First-principles data

SnBi4S7 (Cm, #8)
functional: PET-MAD-S 1.6 (machine-learned potential)
volume of the conventional unit cell (24 atoms): 640.5 Å³

TiWSi4 (Amm2, #38)
functional: PET-MAD-S 1.6 (machine-learned potential)
volume of the conventional unit cell (Z = 2): 165.1 Å³
volume per atom: 13.75 Å³

Rh2VO6 (P321)
functional: r2SCAN meta-GGA
volume of the conventional unit cell (27 atoms): 270.3 Å³

Zr6Ni16Si7 (Fm-3m)
functional: r2SCAN meta-GGA
volume of the conventional unit cell: 1477 Å³
number of atoms in the cell: 116